* Cu5Au6 in Immm: DFT-LDA average formation energy E_f for a vacancy set 0.61 eV
* monoclinic Zr2TaC2 in C2/c, monoclinic: r²SCAN average formation energy E_f for a vacancy set 3.39 eV
* YOs2Si2 in I4/mmm: r²SCAN average formation energy E_f for a vacancy set 2.85 eV
* YZrMn4Ge4 in P4/mmm: r²SCAN average formation energy E_f for a vacancy set 1.12 eV